{"formula": "rock salt LaTe", "sg": "Fm-3m, cubic", "xc": "PBEsol with the coupling to phonons", "Sommerfeld constant γ [mJ/(mol K²)]": 5.08, "measured": "Sommerfeld coefficient 5.24 mJ/(mol K²) (NaCl type, separated from specific heat at medium temperatures)"}
{"formula": "α-ThSi2-type LaSi2", "sg": "I41/amd, tetragonal", "xc": "PBEsol with the coupling to phonons", "Sommerfeld constant γ [mJ/(mol K²)]": 5.97, "measured": "Sommerfeld coefficient 6 mJ/(mol K²) (ThSi2 type, polycrystal)"}